DFT results

MgTi4(PO4)6 [R-3] by r2SCAN meta-GGA -> rms thermal displacement of O atoms parallel to c at 298 K 0.097 Å, r.m.s. amplitude of thermal vibration of O transverse to the c-axis at T = 298 K 0.097 Å
OsBr4 [Pbca], (001) surface, ending in 2 Br over Os, from the bulk band edges by HSE06 hybrid DFT -> surface ionisation energy 6.75 eV
SrF2(110) (Fm-3m)/ZnGa2Te4(001) (I-4) interface, coincidence cell 2 by r2SCAN+rVV10 -> W_sep 0.535 J m⁻², shortest interatomic distance across the interface 1.90 Å, interface dipole barrier -2.33 eV
BaMnUO6 [P312] by HSE06 hybrid DFT -> largest absolute integrated magnetization in any Mn atomic sphere 2.64 μB
L11 AgSbTe2 by r2SCAN+rVV10 -> E_f -0.10 eV per atom; vs measured: AgSbTe2 (Fm-3m): formation enthalpy -44.5 kJ/mol (298 K, EMF)
BaCuSi2 [#63] by GGA-PBEsol -> mass density 5.212 g/cm³, ⟨dNN⟩ 2.624 Å, unit cell dimension a 4.513 Å, lattice constant b 17.54 Å, cell parameter along the c axis 4.138 Å, mean distance between the Si site and its first-shell neighbors 2.479 Å
AlP(110) (F-43m) covered by CuInS2(110) (I-42d) by r2SCAN+rVV10 with dielectric-dependent hybrid r2SCAN band edges (remark: this method missed its lab check) -> CBM of CuInS2 relative to AlP -0.81 eV
In3GaO6 [R-3], Si on Ga's site, site 3a at 0 0 0, in the growth that favours it most by r2SCAN with HSE06 band edges -> defect formation energy at the valence band maximum (q = +1) -2.49 eV, defect formation energy at the valence band maximum (q = 0) 0.48 eV